Computed values

1. Y2Pt intermetallic (Pnma, #62), (001) face, 8.7 Å film: HSE06 vacuum work function 2.72 eV
2. Ba5ZnAl5 (P-6m2): r2SCAN bulk elastic modulus 27 GPa
3. indium tungsten nitride In2WN4 (Fd-3m, #227): r2SCAN+rVV10 cell volume per atom 12.7 Å^3/atom
4. La7Ag (Fm-3m): r2SCAN real part of the dielectric function at 633 nm -17, imaginary part of the dielectric function at 633 nm 20